Simulation summary

| Crystal | Symmetry | Case | Functional | Remark | Result |
|---|---|---|---|---|---|
| trigonal Sr3Al2HfO9 | P-3m1, no. 164 | - | r2SCAN | - | d ln μ/d ln V of the magnetic moment μ 0.22; B 164 GPa |
| Ca2PtGe3 | P6/mmm | - | r2SCAN | - | energy of the highest-frequency phonon mode 33 meV |
| triclinic Ag2PbAuCl6 | P-1, no. 2 | - | r2SCAN+rVV10 | - | absolute value of the spin moment μS at the Au site (SOC included) 0.40 μB |
| orthorhombic Ca2MoO4 | Pbca, no. 61 | - | r2SCAN+U | without scattering by spins | κL along a at room temperature (BTE, r2SCAN+U) 6.27 W/mK; κ_lat,b (300 K, BTE, r²SCAN+U) 5.76 W/mK; phonon thermal conductivity in the c direction at room temperature from the BTE with r2SCAN+U force constants 5.11 W/mK; lattice thermal conductivity along the most conductive direction at room temperature (BTE, r2SCAN+U) 6.27 W/mK; average κL at room temperature without isotope scattering (r2SCAN+U, phonon BTE) 5.79 W/mK |
| hexagonal dicobalt silicide | P-62m, no. 189 | - | PBEsol+DMFT | - | largest screened d-shell local moment in the paramagnetic phase 0.416 μB; maximum equal-time d-shell moment 1.449 μB; quasiparticle mass renormalization 1.758 |
| tetragonal BaSr2CaAu | P4/mmm, no. 123 | - | r2SCAN | - | rigidity modulus 10.7 GPa; Young's modulus 27.4 GPa; Poisson's ratio ν 0.27; theoretical density 3.96 g/cm³; B 20.1 GPa; AU 0.10 |
| rhombohedral InAlZnO4 | R3m, no. 160 | - | HSE06 | - | calculated band-gap energy 3.61 eV |
| tetragonal niobium oxytribromide | P-421m, no. 113 | absolute temperature 300 K | r2SCAN+rVV10 | - | median group velocity of heat-carrying phonons along the direction of lowest thermal conductivity 1.1 km/s; median τ of heat-carrying phonons along the direction of lowest κ 7.7 ps |